formula; space group; functional; remark; result
AuS2Sb2; No. 11; r2SCAN + SOC; The undoped crystal's own electrons and holes change the coefficient by 10 μV/K or more up to 10²¹ per cm³ at 300 K, up to 10²¹ at 600 K and up to 10²¹ at 900 K, and the second set's often at heavier doping and lower temperature too. Those values hang on the overlap, and on giving electrons and holes the same relaxation time. r2SCAN can close a real gap. HSE06 gives these bands no gap; "lowest principal conductivity over scattering time at room temperature without doping 8.3 ×10¹⁸ per Ω m s; lowest principal conductivity over scattering time at 600 K without doping 8.4 ×10¹⁸ per Ω m s; lowest principal conductivity over scattering time at 900 K without doping 8.9 ×10¹⁸ per Ω m s"
AgAuIn2O4; No. 187; r2SCAN + SOC; The undoped crystal's own electrons and holes change the coefficient by 10 μV/K or more up to 10²⁰ per cm³ at 300 K, up to 10²¹ at 600 K and up to 10²¹ at 900 K, and the second set's often at heavier doping and lower temperature too. Those values hang on the overlap, and on giving electrons and holes the same relaxation time. r2SCAN can close a real gap. HSE06 gives these bands a gap of 0.59 eV; "electrical conductivity per relaxation time σ/τ of the undoped material at room temperature 6.4 ×10¹⁸ per Ω m s; electrical conductivity per relaxation time σ/τ of the undoped material at 600 K 10 ×10¹⁸ per Ω m s; electrical conductivity per relaxation time σ/τ of the undoped material at 900 K 15 ×10¹⁸ per Ω m s"